First-principles data

Calculations on ScLa$_3$ (I4/mmm) with DFT (r2SCAN) yield an energy above the convex hull of 52 meV/atom, a crystal binding energy relative to isolated atoms of 3.90 eV atom⁻¹, a D(E$_F$) of 1.30 per eV per atom, a bare Sommerfeld coefficient of 12.28 mJ/(mol K²) and a density ρ of 5.72 g/cm³.